Q: What does r2SCAN+rVV10 give for Sr2Ag2SbP (space group P-6m2, no. 187)?
A: The Sr RMS displacement per axis at 298 K is 0.104 Å, the Ag RMS displacement per axis at 298 K is 0.121 Å, the Sb RMS displacement per axis at 298 K is 0.106 Å and the P RMS displacement per axis at 298 K is 0.103 Å.

Task: estimate the HSE06+D3 result for Mg2H2O3 (space group P-3m1, no. 164) (uniaxial [11-20] strain of -3%).
Answer: cell volume per atom 8.2 Å^3/atom

Task: estimate the r2SCAN result for MgCoNi2N (space group P4/mmm, no. 123).
Answer: unit-cell parameter a 3.813 Å, length of lattice vector c 3.727 Å, mass density 6.579 g cm⁻³, mean nearest-neighbour distance 2.041 Å and mean interatomic distance between cobalt and its 2 nearest neighbouring atoms 1.863 Å

Task: estimate the r2SCAN with spin–orbit coupling result for hole carriers in half-Heusler TiIrAs (remark: The undoped crystal's own electrons and holes change the coefficient by 10 μV/K or more up to 10¹⁸ per cm³ at 900 K, and the second set's often at heavier doping and lower temperature too. Those values hang on the gap, and on giving electrons and holes the same relaxation time. r2SCAN usually makes a gap too narrow. HSE06 gives these bands a gap of 1.42 eV).
Answer: Seebeck coefficient at room temperature and a carrier concentration of 1e+18 cm⁻³ 525 uV/K, Seebeck coefficient at room temperature and a carrier concentration of 1e+19 cm⁻³ 329 uV/K, Seebeck coefficient at room temperature and a carrier concentration of 1e+20 cm⁻³ 152 uV/K and Seebeck coefficient at room temperature and a carrier concentration of 1e+21 cm⁻³ 55 uV/K